Calculated properties

We ran HSE06 on silver lanthanum double tungstate (LaAgW2O8) in No. 2 and found that its calculated minimum direct band gap is 3.47 eV, its calculated band-gap energy (incl. SOC) is 3.10 eV and its calculated Eg^dir (with SOC) is 3.43 eV.

We ran r2SCAN+rVV10 on Fr4US5 in No. 79 and found that its francium electric field gradient (Vzz) is -14.3 ×10²¹ V/m², its Fr-site field-gradient asymmetry parameter is 0.84, its uranium electric field gradient (Vzz) is 61.9 ×10²¹ V/m² and its U-site field-gradient asymmetry parameter is 0.00.